Computed values

With DFT-r2SCAN, we obtain for LuBi2O4I (P4/mmm) (at 300 K) a lattice thermal conductivity (a) of 6.5 W/(m K), a lattice thermal conductivity (b) of 6.5 W/(m K) and a lattice thermal conductivity (c) of 1.3 W/(m K).
Calculations on Cu3GeSe4 (I-42m) with DFT-r2SCAN yield a net magnetic moment of 0.00 μB per atom.
Calculations on Ba8Au2Sb (Cm) with DFT-r2SCAN yield an electrons per atom (filled shells, Ba 5p) of 6.0, a band centre from the Fermi level (filled shells, Ba 5p) of -14.64 eV, an electrons per atom (filled shells, Au 5d) of 9.8, a band centre from the Fermi level (filled shells, Au 5d) of -4.52 eV, an electrons per atom (filled shells, Sb 5s) of 1.9 and a band centre from the Fermi level (filled shells, Sb 5s) of -8.85 eV.
With DFT-r2SCAN, we obtain for Sr2Ru7B8 (P42/m) an elastic constant (C11) of 367 GPa, an elastic constant (C12) of 133 GPa, an elastic constant (C13) of 133 GPa, an elastic constant (C33) of 317 GPa, an elastic constant (C44) of 111 GPa and an elastic constant (C66) of 120 GPa.
Calculations on the Pmn21 Ag3PS4 (010)/Pmn21 Cu2CdSiS4 (010) heterojunction with r2SCAN+rVV10 with HSE06 band edges yield a valence offset (film less substrate) of -0.12 eV and a conduction offset (film less substrate) of -0.18 eV.
Calculations on Zr2TiNi2Pd2As4 (Pm) with r2SCAN + spin-orbit coupling (remark: The undoped crystal's own electrons and holes change the coefficient by 10 μV/K or more up to 10²⁰ per cm³ at 300 K, up to 10²¹ at 600 K and up to 10²¹ at 900 K, and the second set's often at heavier doping and lower temperature too. Those values, of which some even have their sign reversed, hang on the overlap, and on giving electrons and holes the same relaxation time. r2SCAN can close a real gap. HSE06 gives these bands no gap) yield a undoped carriers of each sign (300 K) of 2.1e+20 per cm³, a undoped carriers of each sign (600 K) of 3.8e+20 per cm³ and a undoped carriers of each sign (900 K) of 6.6e+20 per cm³.
Calculations on Ba4SrZn (No. 123) with DFT-r2SCAN yield a net magnetic moment of 0.00 μB per atom.
Calculations on Cl6NaPuV (No. 163) with DFT-HSE06 yield a sizes of the largest moments within atomic spheres (Pu) of 4.72 μB and a sizes of the largest moments within atomic spheres (V) of 2.49 μB.
With r2SCAN+rVV10, we obtain for C8H12N12 (No. 14) a shear modulus of 6.0 GPa, a Young's modulus of 15.8 GPa, a Poisson ratio of 0.32, a density of 1.51 g/cm³, a hydrostatic bulk modulus of 14.2 GPa and a universal anisotropy index of 2.9.
With r2SCAN+rVV10, we obtain for CaP6Pa2Sr3 (No. 12) a mean electron effective mass of 0.70 electron masses.
Calculations on C3Hf2W2 (No. 12) with MACE-MPA-0 (machine-learned potential) yield a bulk modulus of 224 GPa.
With DFT-r2SCAN, we obtain for GaNdNi (No. 62) (remark: 4f levels left out) a theoretical band gap of 0.00 eV.
With DFT-r2SCAN, we obtain for NaAlNpO5 (C2/c) a sizes of spin moments (with spin-orbit coupling, Np) of 0.94 μB.
Calculations on LuCuO2 (P63/mmc) with DFT-r2SCAN yield a rms displacement along one axis at 0 K (Lu) of 0.032 Å, a rms displacement along one axis at 0 K (Cu) of 0.051 Å and a rms displacement along one axis at 0 K (O) of 0.053 Å.
Calculations on NaCl-type BiLa with DFT-r2SCAN yield an energy given off on taking up N2 of 1.46 eV per molecule and a mass that the first step takes up as N2 of 2.0 %.
With DFT-r2SCAN, we obtain for Ni6SbY12 (No. 204) a plasma frequency of 1.62 eV, a rms Fermi velocity of 1.69 ×10⁵ m/s, a resistivity times mean free path of 36.2 ×10⁻¹⁶ Ω m² and a spin polarisation of current of 18 %.
Calculations on PtS2SeY4 (No. 10) with DFT-r2SCAN yield a permittivity at 633 nm (ε1) of 1.7 and a permittivity at 633 nm (ε2) of 6.4.
Calculations on NH4C2HO4 (No. 14) with r2SCAN+rVV10 yield an electrons per atom (filled shells, C 2p) of 1.9, a band centre from the valence band top (filled shells, C 2p) of -6.34 eV, an electrons per atom (filled shells, H 1s) of 0.5, a band centre from the valence band top (filled shells, H 1s) of -7.25 eV, an electrons per atom (filled shells, O 2p) of 4.7 and a band centre from the valence band top (filled shells, O 2p) of -3.42 eV.
With DFT-r2SCAN, we obtain for CuZrVS4 (Imma) a mean Bader basin volume (Cu) of 13.7 Å³, a mean Bader basin volume (Zr) of 12.3 Å³, a mean Bader basin volume (V) of 9.9 Å³ and a mean Bader basin volume (S) of 24.0 Å³.
With DFT-r2SCAN, we obtain for BaO8P2Zr (No. 164) a bulk modulus of 71 GPa.
Calculations on Ba2NpO5 (No. 15) with r2SCAN+U yield a theoretical least direct gap of 2.74 eV and a theoretical band gap with spin-orbit coupling of 2.29 eV.
Calculations on Cu4AlInS6 (Cm) with BEEF-vdW (remark: doubtful: it includes the strain energy of another functional's geometry) yield a formation energy of -0.54 eV per atom.
Calculations on Y4CSe3 (Cmmm) with DFT-r2SCAN yield an electrons per atom (filled shells, Y 4d) of 2.0, an electrons per atom (filled shells, C 2p) of 3.4, a band centre from the Fermi level (filled shells, C 2p) of -2.33 eV, an electrons per atom (filled shells, Se 4p) of 4.6 and a band centre from the Fermi level (filled shells, Se 4p) of -4.65 eV.
With r2SCAN+rVV10, we obtain for Se6Si2SnTi (No. 146) a theoretical least direct gap of 0.83 eV.
With r2SCAN+rVV10 shifted to the HSE06 gap, we obtain for Sr2PaScBi4 (P2/m) a theoretical onset above band gap of 0.18 eV, an onset of direct absorption at 10 per μm of 1.05 eV, a direct absorption at 589 nm of 50 per μm and an efficiency of an ideal solar cell 0.5 μm thick by direct absorption of 10.4 %.
With r2SCAN+rVV10, we obtain for Sb4O5F2 (P21/c) a nearest neighbours (Sb–O) of 1.91 Å and a nearest neighbours (Sb–F) of 2.07 Å.
Calculations on Cs3BaCa2H9 (P-3m1) with r2SCAN + spin-orbit coupling yield a valence spin splitting of 0.00 meV, a valence spin splitting coefficient α of 0.00 eV Å, a conduction spin splitting of 0.00 meV and a conduction spin splitting coefficient α of 0.00 eV Å.
Calculations on In6Sn2Sr (No. 164) with DFT-r2SCAN yield a bulk modulus of 39 GPa.
With HSE06 + spin-orbit coupling, we obtain for hole transport in AuInSe3Sn (No. 63) a Seebeck coefficient at 900 K (doping 1e+18 per cm³) of 125 μV/K, a Seebeck coefficient at 900 K (doping 1e+19 per cm³) of 342 μV/K, a Seebeck coefficient at 900 K (doping 1e+20 per cm³) of 182 μV/K and a Seebeck coefficient at 900 K (doping 1e+21 per cm³) of 55 μV/K.
With DFT-r2SCAN, we obtain for glassy Ni80Al14P6 (remark: a learned potential made the glass) a density of 7.903 g/cm³, a mean coordination of 12.163, a mean bond length of 2.489 Å and a formation energy of -0.199 eV/atom.
Calculations on the AlIn3Sb4(110) surface (No. 121) (terminated by Sb over 2 In and, on the other side, terminated by InAlSb2 over Sb) with r2SCAN+rVV10 yield a mean surface energy of 0.60 J/m² and a mean tensile surface stress averaged over directions of 0.5 N/m.
With DFT-r2SCAN, we obtain for a selenium–tungsten divacancy (V_Se–V_W) in 2H-Se2W (No. 194) (remark: v_Se–v_W(-3) may not be converged) a binding energy (positive if they attract) (v_Se(-1) + v_W(-2) → v_Se–v_W(-3)) of 1.41 eV.